Calculated properties

PBEsol+DMFT gives V2In2C [P63/mmc] an electronic heat capacity coefficient γ of 8.395 mJ/(mol K²). PBEsol+DMFT gives RuCo₆ [C2/m] (biaxially strained by +1% in the (100) plane) an electronic heat capacity coefficient γ of 64.743 mJ/(mol K²).